Computed values

We ran r2SCAN on the 193Ir Mössbauer spectrum of La6RuIr2Pt (R3) and found that its mean isomer shift against Ir metal is 3.34 mm/s. We ran r2SCAN on the 193Ir nuclear gamma resonance (NGR) spectrum of Ir9La2B6 (#191) and found that its mean isomer shift against Ir metal is -0.07 mm/s.